At the r²SCAN+U, Reuss's bound at 300 K level, gamma-Fe₂SiO₄ shows a Reuss bulk modulus at 300 K by r2SCAN+U of 192.5 GPa. As measured, it has a bulk modulus of 197 GPa (spinel, isothermal).